## NiPd3Ge2 (space group Ibam)
r²SCAN results
C_abs/V of a small sphere in water (400–700 nm): 16 μm²/μm³
C_abs/V of a small sphere in water (700–1350 nm): 4.2 μm²/μm³

## Y6BiP2Se3 (space group C2/m)
r²SCAN+rVV10 results
C_abs/V of a small sphere in water (400–700 nm): 12 μm²/μm³
C_abs/V of a small sphere in water (700–1350 nm): 18 μm²/μm³

## Zn2In2Sn (space group P2/m)
r²SCAN results
C_abs/V of a small sphere in water (400–700 nm): 4.8 μm²/μm³
C_abs/V of a small sphere in water (700–1350 nm): 1.4 μm²/μm³

## MgCu6Zn6 (space group Immm)
r²SCAN results
C_abs/V of a small sphere in water (400–700 nm): 12 μm²/μm³
C_abs/V of a small sphere in water (700–1350 nm): 2.7 μm²/μm³